First-principles data

We ran r²SCAN+rVV10 on Imma Zn2SnO4(001) [spinel (100)] on Fddd SrN6(001) and found that its shortest distance across the interface is 2.03 angstrom.
When NdZn(100)/Mg2V2O7(001) is calculated with r²SCAN+rVV10, the shortest distance across the interface is 2.23 angstrom and the interface dipole potential step ΔV is -1.20 eV.
We ran r²SCAN+rVV10 on Ru(10-10)/PbS(100) and found that its shortest distance across the interface is 2.32 angstrom and its interface dipole potential step ΔV is 0.60 eV.
When Co2MnSi(110)/BaSnO3(110) is calculated with r²SCAN+rVV10, the shortest distance across the interface is 1.84 angstrom and the interface dipole potential step ΔV is 0.04 eV.
We ran r²SCAN+rVV10 on I41/amd Sn(100) on Fdd2 Au2O3(100) and found that its shortest distance across the interface is 1.99 angstrom and its interface dipole potential step ΔV is -1.75 eV.
We ran r²SCAN+rVV10 on NbAs(103)/cubic ZnS(110), coincidence cell 2 and found that its shortest distance across the interface is 2.44 angstrom and its interface dipole potential step ΔV is 0.0304 eV.
We ran r²SCAN+rVV10 on TbN(100)/AlAsO4(01-12) and found that its shortest distance across the interface is 1.87 angstrom.
When Pt3Ge(101)/TiO2(101) [P42/mnm] is calculated with r²SCAN+rVV10, the shortest distance across the interface is 1.90 angstrom and the interface dipole potential step ΔV is 0.66 eV.
When LaRh2(100)/As2Te3(001) is calculated with r²SCAN+rVV10, the shortest distance across the interface is 2.41 angstrom and the interface dipole potential step ΔV is -1.22 eV.
When Ti2AlC(0001)/LaNi2(111) is calculated with r²SCAN+rVV10, the shortest distance across the interface is 2.70 angstrom and the contact potential difference is 1.35 eV.
We ran r²SCAN+rVV10 on NbAs(001)/FePt(001) and found that its shortest distance across the interface is 2.52 angstrom.
When NbP(103)/GeSb2Te4(0001) is calculated with r²SCAN+rVV10, the shortest distance across the interface is 2.94 angstrom and the interface dipole potential step ΔV is 0.62 eV.